Computed values

* LiNbO3-type ZnSnO3 (space group R3c): r2SCAN+rVV10 cell volume (hexagonal axes) 334.5 Å³, number of atoms in the cell 30
* Pd2GeSi (space group P21/m): PET-OMat-S (machine-learned potential) volume of the conventional unit cell (8 atoms) 127.1 Å³
* monoclinic GaCdCuS3 (space group Cm, no. 8): PET-OMat-S (machine-learned potential) unit cell volume (12 atoms) 254.9 Å³, volume per atom 21.24 Å³
* ZrPdCuSn (space group F-43m): vdW-DF3-opt1 unit cell volume 272.7 Å³, number of formula units Z 4
* MnFeCoNi (space group P3m1): MEAM (force field) volume of the unit cell (Z = 1) 46.18 Å³, volume per atom 11.55 Å³
* hexagonal MnB2 (space group P6/mmm, no. 191): PBE (remark: not the ground state) unit cell volume (Z = 1) 22.63 Å³
* KMgBr3 (space group Cmcm): r2SCAN+rVV10 volume of the conventional unit cell 550.4 Å³, number of formula units Z 4, volume per atom 27.52 Å³
* hexagonal Pt3IrSr4 (space group P6_3/mmc, no. 194): r2SCAN+rVV10 volume of the unit cell (16 atoms) 433.3 Å³